Computed values

With DFT-r2SCAN, we obtain for orthorhombic Sc6Ir5 (Immm) a computed Eg of 0.00 eV.
With r²SCAN+rVV10, we obtain for tetragonal SnBi2Te (P4/nmm) a volume of 33.2 A^3/atom.